{"formula": "orthorhombic MgFeGe", "sg": "Pnma", "xc": "DFT (r2SCAN)", "number of electrons in occupied 3d states per Fe atom": 6.8, "Fe 3d-band center vs. EF (occupied states) [eV]": -2.85, "number of electrons in occupied 4s states per Ge atom": 1.6, "Ge 4s-band center vs. EF (occupied states) [eV]": -9.16, "number of electrons in occupied 4p states per Ge atom": 3.9, "Ge 4p-band center vs. EF (occupied states) [eV]": -3.24}
{"formula": "cubic Sr6HfO8", "sg": "Fm-3m", "xc": "hybrid DFT (HSE06)", "theoretical bandgap [eV]": 5.12}
{"formula": "tetragonal Mg5RhIn2", "sg": "I4/mmm", "xc": "DFT (r2SCAN)", "EFG tensor eigenvalue Vzz for In [×10²¹ V/m²]": -1.05, "In quadrupolar asymmetry parameter ηQ": 0.00, "magnitude of CQ(In) [MHz]": 19.6, "highest NQR transition frequency for In [MHz]": 3.26}
{"formula": "tetragonal V2MoCo", "sg": "P4/mmm", "xc": "DFT (r2SCAN)", "C11 [GPa]": 350, "C12 [GPa]": 153, "C13 [GPa]": 147, "C33 [GPa]": 370, "C44 [GPa]": 92.7, "C66 [GPa]": 118}